Computed values

According to Meep, on r2SCAN, Sn3Sr7O2 (No. 65) has a WGP extinction ratio at 193 nm of 8.6 dB and a pass-axis transmittance of the wire grid at 193 nm of 21 %.